DFT results

Ti2MoGe2 (C2/m, No. 12)
functional: r²SCAN+SOC
conventional cell volume (10 atoms): 162.5 Å³

BaAg2SiS3Se (Cm, No. 8)
functional: SevenNet-0 (machine-learned potential)
cell volume V: 393.3 Å³
number of formula units Z: 2
volume per atom: 24.58 Å³

Cu2Ga (P-3m1, No. 164)
functional: HSE06
volume of the conventional unit cell (Z = 2): 77.44 Å³
volume per atom: 12.91 Å³

PdCu3 (I4/mmm, No. 139)
functional: PET-MAD-S 1.6 (machine-learned potential)
unit-cell volume (8 atoms): 99.26 Å³